DFT results

Crystal & Symmetry & Theory & Unit-cell volume (Z = 2) [Å³] \\
\hline
TaNbO₅ & I4mm & DFT-PBE & 268.7 \\